Formula & Symmetry & Method & Result \\
\hline
zinc-blende lithium chloride & - & vdW-DF & volume of the unit cell (8 atoms) 179.5 Å³ \\
monoclinic Zr2CoCu & Pm & PET-OMat-S (machine-learned potential) & unit-cell volume (Z = 1) 67.98 Å³ \\
CdHgC4N4S4 & I-4 & r2SCAN meta-GGA & volume of the unit cell 573.2 Å³; number of formula units Z 2 \\
monoclinic GaAl6 & C2/m & DFT (PBEsol) & conventional cell volume 229.9 Å³; number of formula units Z 2; volume per atom 16.42 Å³ \\
monoclinic MgCd2ZnO4 & Pm & DFT (PBEsol) & volume of the conventional unit cell 110.5 Å³; number of formula units Z 1 \\
tetragonal Sr4ZnCdSi4O2S12 & P-4 & r2SCAN meta-GGA & unit cell volume 551.1 Å³; number of formula units Z 1; volume per atom 22.96 Å³ \\
monoclinic RbKTl2Br4 & P2/m & r2SCAN+rVV10 & conventional cell volume 294.9 Å³; number of formula units Z 1 \\
B2 ScRu & - & DFT-LDA & conventional cell volume (2 atoms) 30.92 Å³ \\
cubic tin(IV) iodide & P-43m & PET-OMat-S+D3(BJ) (machine-learned potential) & conventional cell volume (5 atoms) 225.1 Å³ \\
tetragonal Al4As3Sb & P-4m2 & MS1 & unit-cell volume 198.2 Å³; number of formula units Z 1 \\
Li2Ag & P6/mmm & DFT (PBEsol) & volume of the unit cell 46.83 Å³; number of formula units Z 1 \\
orthorhombic Ta3B3C & Cmcm & r2SCAN meta-GGA & unit cell volume 289.0 Å³; number of formula units Z 4 \\